Simulation summary

We ran r2SCAN on Zr7Bi in Fm-3m and found that its L* value is 78, its a* is 0.00, its CIE 1976 b* coordinate is -2 and its chroma (C*_ab) is 2. When monoclinic GdGaGe2O7 in P21/c, no. 14 is calculated with r2SCAN, the electron effective mass for density of states calculations is 0.25 m_e, the N_C (300 K) is 3.1e+18 cm⁻³, the ΔE to next CB (same spin) is 0.99 eV, the energy offset to the CBM of the other spin channel is 0.06 eV, the effective hole mass is 5.2 m_e and the density of states effective mass of holes is 6.5 m_e.